Computed values

compound, space group, system, theory, remark, lowest antisite pair formation energy [eV]
CaCu5-type LaCu5, -, -, r²SCAN, another defect is cheaper, 3.09
ScNbN2, P63/mmc, -, r²SCAN, -, 2.14
Cd2ZnTe2Se, Cmc21, -, r2SCAN+rVV10, -, 0.11
orthorhombic BaCu2SnSe4, Ama2, elements: metals, GGA-PBEsol, -, 1.45
tetragonal Ag2CdGeTe4, I-4, -, r²SCAN, -, 0.16
monoclinic Mn2Al2Sb, C2/m, -, r²SCAN, -, -0.47
tetragonal Fe7Ga, I4/mmm, -, r²SCAN, -, -0.12
monoclinic Sr3AlGe2, C2/m, elements: metals, r²SCAN, -, 0.53